{"formula": "NaLiSe", "sg": "Pnma", "xc": "DFT-HSE06", "calculated electronic band gap [eV]": 3.49}
{"formula": "triclinic ZnS2O6·6H2O", "sg": "P-1", "xc": "r²SCAN+rVV10", "number of electrons in occupied 2p states per O atom": 5.0, "DOS-weighted average of E − E_VBM over occupied O 2p states [eV]": -3.17}
{"formula": "triclinic Nb2Mo2O9N", "sg": "P1", "case": "near pair", "xc": "DFT-HSE06", "remark": "doubtful: it includes the strain energy of another functional's geometry", "pair interaction energy E_int (negative values indicate attraction) [eV]": -0.770}
{"formula": "(101) L10 VPt surface", "case": "VPt termination above VPt", "xc": "DFT-r2SCAN", "surface energy per unit area [J/m^2]": 2.26}
{"formula": "orthorhombic Rb4Li2BiSb", "sg": "Amm2", "case": "-1.5% strain applied along the [001] axis", "xc": "DFT-HSE06", "V/N [A^3/atom]": 40.4}
{"formula": "(011) orthorhombic SrRh2O4 surface", "sg": "Pmmn", "case": "half a layer of Rh termination above 2 O and Sr, from the bulk band edges", "xc": "DFT-HSE06", "surface electron affinity (EA) [eV]": 2.02}
{"formula": "tetragonal Ta2FeIr9", "sg": "P4/mmm", "xc": "DFT-r2SCAN", "shear modulus [GPa]": 199, "Young's modulus E [GPa]": 498, "Poisson ratio (ν)": 0.25, "ρ_calc [g/cm³]": 20.5, "B [GPa]": 333, "universal anisotropy index A^U": 0.39}
{"formula": "orthorhombic Fe2PtPd3Rh2", "sg": "Pmmm", "xc": "MS-B86bl", "magnetic moment per atom [μ_B/atom]": 1.15}